The (001) surface of Sr2CoF6 (P21/c) (ending in F over Co, from the bulk band edges) was studied in HSE06, where its surface electron affinity (EA) equals 2.25 eV. C18H17NO4 (P-1) was studied in r2SCAN+rVV10, where its principal EFG component V$_{zz}$ at the N site equals -3.80 ×10²¹ V/m², its N-site field-gradient asymmetry parameter equals 0.10, its modulus of the nitrogen nuclear quadrupole coupling e²Qq/h equals 1.88 MHz and its max. NQR freq. (N) equals 1.46 MHz. Within r2SCAN, Co$_{4}$Rh$_{5}$Pt intermetallic (C222$_{1}$, no. 20) is found to have a volumetric mass density of 12.08 g/cc, an energy above the lowest-energy combination of other phases of 17 meV/atom, a cohesive energy of the solid of 5.21 eV atom⁻¹ and a total DOS at the Fermi energy of 0.68 per eV per atom. α-MnMoO4-type chromium orthovanadate was studied in r2SCAN+U, where its volumetric mass density equals 3.93 g/cc and its energy above the lowest-energy combination of other phases equals 12 meV/atom. Ba$_{5}$Pb$_{3}$ intermetallic (I4/mcm, no. 140) was studied in r2SCAN, where its color coordinate L* equals 73, its a* equals 2, its CIELAB yellow-blue coordinate b* equals 3 and its C* equals 4. Within r2SCAN, ordered SrAg$_{2}$Ga$_{0.5}$Al$_{1.5}$ (P$\bar{4}$m2, no. 115) is found to have a reflectance (λ = 450 nm) of 67 %, a reflectance (λ = 550 nm) of 76 %, a reflectance (λ = 633 nm) of 75 % and a reflectance (λ = 650 nm) of 76 %. Pt$_{3}$Rh$_{3}$Al$_{2}$ intermetallic (Pmmm, no. 47) was studied in PBEsol, where its volume equals 14.0 Å3/atom. C$_{2}$H$_{6}$Mg (P2$_{1}$/c, no. 14) (fixed C$_{2}$H$_{6}$Zn cell) was studied in rVV10, where its calculated direct gap E$_{g}$,dir equals 2.699 eV. CeScBr$_{5}$ (cerium scandium bromide) (P2$_{1}$/m, no. 11) was studied in r2SCAN+rVV10, where its magnetic moment equals 0.29 μB per atom. Mg5CrAs4 (P-3m1) was studied in r2SCAN+rVV10, where its volume equals 20.5 Å3/atom. Ti$_{3}$GaO (titanium gallium oxide) (Cmcm, no. 63) was studied in LDA, where its magnetic moment equals 0.00 μB per atom. La$_{3}$Bi$_{2}$Se (lanthanum bismuth selenide) (P$\bar{3}$m1, no. 164) was studied in r2SCAN+rVV10, where its rigidity modulus equals 33.3 GPa, its Young modulus equals 84.1 GPa, its Poisson's ratio equals 0.26, its volumetric mass density equals 7.55 g/cc, its bulk modulus under hydrostatic loading equals 59.3 GPa and its universal elastic anisotropy index equals 1.8. Within r2SCAN, GdRu2 (P63/mmc) is found to have an interband ε$_{2}$ at 3 eV of 20 and an interband ε$_{2}$ at 5 eV of 8.7. BaLaBS4 (C2/m) was studied in r2SCAN (remark: without LO-TO splitting), where its maximum zone-center phonon frequency (no LO-TO splitting) equals 861 cm-1. Within PBEsol, Mo$_{3}$IrN (molybdenum iridium nitride) (Pm$\bar{3}$m, no. 221) is found to have a volume of 13.2 Å3/atom. ordered Sn$_{0.75}$Ge$_{0.25}$Se (Pm, no. 6) was studied in r2SCAN+rVV10, where its Pugh's ratio B/G equals 1.51, its longitudinal sound velocity equals 3.10 km/s, its shear sound velocity equals 1.84 km/s, its average elastic wave velocity v$_{m}$ equals 2.04 km/s, its Θ$_{D}$ equals 204 K and its κ$_{min}$ equals 0.43 W m-1 K-1. Ba2BiCmO6 (P21/c) was studied in r2SCAN (remark: without LO-TO splitting), where its maximum zone-center phonon frequency (no LO-TO splitting) equals 616 cm-1. the manganese(II) metavanadate (0 1 0) surface (C2/c, no. 15) (2 O termination above MnV$_{2}$, from the bulk band edges) was studied in HSE06, where its surface ionization potential (IP) equals 7.92 eV. Within r2SCAN, Ti$_{2}$Ni$_{2}$Rh intermetallic (P4/mbm, no. 127) is found to have a modulus of the nickel nuclear quadrupole coupling e²Qq/h of 28.3 MHz, a max. NQR freq. (Ni) of 14.6 MHz, a principal EFG component V$_{zz}$ at the Rh site of 5.36 ×10²¹ V/m² and a Rh-site field-gradient asymmetry parameter of 0.00. Within r2SCAN, copper(II) oxide (P4$_{2}$/mmc, no. 131) is found to have a DOS within ~0.2 eV of E$_{F}$ of 0.555 states/eV per atom, a Fermi velocity averaged over the Fermi surface of 2.946 10⁵ m/s, a Drude plasma energy ħω_p averaged over directions of 3.669 eV, an unscreened plasma energy in the basal plane of 3.048 eV, an ω$_{p}$ ∥ c of 4.670 eV and a ρ$_{0λ}$ averaged over transport directions of 12.09 10⁻¹⁶ Ω m². The (11$\bar{2}$0) surface of CaNbO$_{3}$ (calcium niobium oxide) (R3c, no. 161) (film 11.1 angstroms in thickness) was studied in HSE06, where its calculated band gap equals 0.00 eV. CrSi2-type Al$_{2}$W was studied in r2SCAN, where its real dielectric function ε$_{1}$(633 nm) equals -0.29 and its imaginary part of the dielectric constant at a wavelength of 633 nm equals 15. BaSiI (I$\bar{4}$, no. 82) was studied in r2SCAN, where its magnetic moment equals 0.00 μB per atom. Within r2SCAN, spinel ZnIn2O4 (Fd-3m) is found to have a bulk modulus K of 157 GPa.